1. Sc2SbCl2 in P-3m1: r2SCAN+rVV10 volume of the conventional unit cell (5 atoms) 121.2 Å³
2. Al5N3PAs in C222: HSE06 conventional cell volume (40 atoms) 559.5 Å³
3. VWO4 in Pbcn: r2SCAN+U conventional cell volume 254.9 Å³, number of atoms in the cell 24
4. Hg3RuO2F6 in P-3m1: r2SCAN+rVV10 volume of the unit cell 199.9 Å³, number of formula units Z 1
5. YScBiO in P4/nmm: r2SCAN+rVV10 volume of the unit cell (Z = 2) 173.0 Å³
6. Ni3AgSn2Sb in Cm: MACE-MPA-0 (machine-learned potential) unit-cell volume (Z = 2) 248.7 Å³, volume per atom 17.76 Å³
7. Li2VScO4 in P2/m: GGA-PBE unit cell volume 77.43 Å³, number of atoms in the cell 8
8. 1T-lithium titanium disulfide: r²SCAN volume of the conventional unit cell 65.04 Å³, number of formula units Z 1, volume per atom 16.26 Å³
9. Y3Hf4N8 in R-3m: r²SCAN unit-cell volume (hexagonal axes) 584.1 Å³, number of formula units Z 3
10. Lu3Ni2Si3 in Cmcm: GGA-PBE unit cell volume 551.0 Å³, number of atoms in the cell 32
11. Sc3Mo3Ru10B4 in Amm2: r²SCAN unit cell volume 527.6 Å³, number of formula units Z 2
12. Ti3Sn in Pmmn: r²SCAN unit cell volume 142.8 Å³, number of formula units Z 2
13. Ti3Au2In in P4/mmm: r²SCAN unit cell volume 106.1 Å³, number of atoms in the cell 6, volume per atom 17.69 Å³
14. InGaTe5 in I-4: vdW-DF-C09 unit cell volume (Z = 2) 450.1 Å³
15. Ta2Cr3Ge in Cmcm: r²SCAN unit cell volume 334.3 Å³, number of formula units Z 4
16. LuPtGe3 in I4mm: r2SCAN-L unit cell volume (10 atoms) 195.4 Å³, volume per atom 19.54 Å³
17. Cs2SeI4 in I4/mmm: GGA-PBEsol cell volume 691.9 Å³, number of formula units Z 2
18. La4N3F3 in P2/m: PET-MAD-S 1.6 (machine-learned potential) volume of the conventional unit cell 174.9 Å³, number of formula units Z 1
19. Cs2PuBrCl5 in Cm: PET-OMat-S (machine-learned potential) unit-cell volume (Z = 2) 654.0 Å³
20. Sn7Si in P-43m: r²SCAN conventional cell volume 265.2 Å³, number of formula units Z 1
21. SrCaSTe in R3m: revTPSS conventional cell volume (hexagonal axes) 357.8 Å³, number of formula units Z 3
22. vacancy-ordered double perovskite cesium hexabromoplatinate: r²SCAN unit cell volume 1259 Å³, number of atoms in the cell 36
23. ordered Sr0.375Ca0.625 in I4/mmm: GGA-PBE unit-cell volume 747.4 Å³, number of atoms in the cell 16, volume per atom 46.71 Å³
24. Y2IrTe in R3m: r2SCAN+rVV10 unit cell volume (hexagonal axes) 316.7 Å³, number of formula units Z 3, volume per atom 26.39 Å³
25. NiMnO2 in Fd-3m: r²SCAN unit-cell volume 625.9 Å³, number of atoms in the cell 64
26. TiSi (titanium monosilicide) in Cmmm: GGA-PBEsol unit-cell volume (Z = 2) 56.61 Å³
27. pyrochlore In2Ir2O7: r2SCAN-L cell volume V (Z = 8) 1024 Å³, volume per atom 11.63 Å³
28. Ti2Mo6Al in C2/m: r²SCAN unit cell volume (Z = 2) 281.8 Å³
29. ZrRuTe in F-43m: r²SCAN volume of the conventional unit cell (12 atoms) 249.0 Å³, volume per atom 20.75 Å³
30. Ba2Y2(CN2)5 in C2/m: r²SCAN conventional cell volume (Z = 2) 584.4 Å³
31. KSi2P3 in C2/c: HSE06+D3 cell volume 2063 Å³, number of atoms in the cell 96, volume per atom 21.49 Å³
32. Li2BaSnTe4 in I-42m: HSE06+D3 conventional cell volume 497.4 Å³, number of formula units Z 2